formula, symmetry, system, functional, remark, result
InAs0.1875P0.8125/In0.5625Al0.4375As on InP(001), -, -, HSE06+SOC, -, barrier height for electrons going from InAs0.1875P0.8125 to In0.5625Al0.4375As 0.237 eV; barrier height for holes going from InAs0.1875P0.8125 to In0.5625Al0.4375As -0.110 eV; calculated energy gap of InAs0.1875P0.8125 1.166 eV; calculated energy gap of In0.5625Al0.4375As 1.293 eV
TaON (tantalum oxynitride), I41md, -, r2SCAN meta-GGA, signs depend on the cell's orientation, lattice-mediated part of the Pockels coefficient r13 -5.40 pm/V; lattice-mediated part of the Pockels coefficient r51 -4.32 pm/V; lattice-mediated part of the Pockels coefficient r33 -3.71 pm/V
AgAl5NiRh, P3m1, at 4 GPa, HSE12s, -, calculated Eg 0.0 eV
AuHf3Mo2, P4/mmm, -, r2SCAN meta-GGA, -, N_5d(EF) of Hf in states/(eV·Hf atom) 0.56; N_4d(EF) of Mo in states/(eV·Mo atom) 1.24; N_5d(EF) of Au in states/(eV·Au atom) 0.11